1. Ag4Au4Ge (space group I4/mmm): PBEsol unit cell volume (Z = 2) 303.2 Å³
2. TbTmF6 (space group Fm-3m): PBE unit cell volume (32 atoms) 662.7 Å³
3. ScInN2 (space group R-3m): PBE unit cell volume (hexagonal axes) 148.0 Å³, number of formula units Z 3, volume per atom 12.34 Å³
4. α-BaZrP2O8 (space group C2/m): HSE06 unit cell volume (24 atoms) 364.3 Å³, volume per atom 15.18 Å³
5. Y2CuZnAs2O2 (space group P-4m2): r2SCAN unit cell volume (8 atoms) 134.4 Å³
6. ZnAuCo2Ba4 (space group P-6m2, no. 187): r2SCAN unit cell volume 299.0 Å³, number of formula units Z 1
7. Ti3HfSi4 (space group Pmma, no. 51): LDA unit cell volume 232.4 Å³, number of formula units Z 2
8. NiCo5 (space group P2/m, no. 10): PBEsol unit cell volume (6 atoms) 62.24 Å³, volume per atom 10.37 Å³
9. face-centered cubic palladium: PBEsol unit cell volume (4 atoms) 58.39 Å³, volume per atom 14.60 Å³
10. Sn2PbCaO6 (space group Pmm2, no. 25): SevenNet-l3i5 (machine-learned potential) unit cell volume 140.3 Å³, number of atoms in the cell 10
11. Cd5S3Se2 (space group I-4m2, no. 119): r2SCAN unit cell volume 534.5 Å³, number of formula units Z 2, volume per atom 26.72 Å³
12. RhCo5O8 (space group R-3m, no. 166): r²SCAN+U unit cell volume (hexagonal axes, 42 atoms) 413.3 Å³, volume per atom 9.840 Å³